Simulation summary

Compound; Space group; Theory; Result
intermetallic V₂RhIr₃; Cmmm; r2SCAN; "cell volume V (Z = 2) 164.8 Å³; volume per atom 13.73 Å³"
Cs2AlTiO3N; R3; r2SCAN; "cell volume V (hexagonal axes) 439.4 Å³; number of formula units Z 3; volume per atom 18.31 Å³"
cesium cobalt manganese sulfide Cs₂CoMnS₄; Fddd; r2SCAN+rVV10; "cell volume V 1805 Å³; number of formula units Z 8; volume per atom 28.21 Å³"
Pb4Hg2Se5Te; P-3m1; r2SCAN; "cell volume V 338.4 Å³; number of atoms in the cell 12"